Fe2Co (P4/mmm) (start: PBEsol) was studied in G0W0 from PBEsol, where its G0W0/PBEsol hot-electron lifetime at 2 eV equals 4.2 fs, its inelastic mean free path λ for electrons at 2 eV from one-shot GW with a PBEsol starting point equals 1.3 nm, its PBEsol+G0W0 quasiparticle lifetime of holes 2 eV below the Fermi level equals 5.3 fs, its inelastic mean free path λh for holes at 2 eV from one-shot GW with a PBEsol starting point equals 0.8 nm, its inelastic mean free path λ for electrons at 5 eV from one-shot GW with a PBEsol starting point equals 1.2 nm and its majority-to-minority electron IMFP ratio λ↑/λ↓ at 2 eV from G₀W₀ with a PBEsol starting point equals 27.1.